First-principles data

| Compound | Symmetry | Functional | Result |
|---|---|---|---|
| LaYCrN4 | P21/m | r2SCAN + spin-orbit coupling | electrical conductivity per relaxation time σ/τ of the undoped material at 900 K 0.00038 ×10¹⁸ per Ω m s |
| La₃NS₃ | Pnma, No. 62 | r2SCAN + spin-orbit coupling | relaxation-time-normalized electrical conductivity of the undoped crystal parallel to the a axis at 900 K 0.00033 ×10¹⁸ per Ω m s; intrinsic electrical conductivity in the b direction divided by the relaxation time at 900 K 0.00049 ×10¹⁸ per Ω m s; intrinsic c-axis conductivity normalised by the relaxation time τ at 900 K 0.00032 ×10¹⁸ per Ω m s |